Calculated properties

| formula | space group | functional | hole mass (harmonic mean over directions) [m_e] |
|---|---|---|---|
| PbCd3Se4 | R3m | DFT-LDA | 0.639 |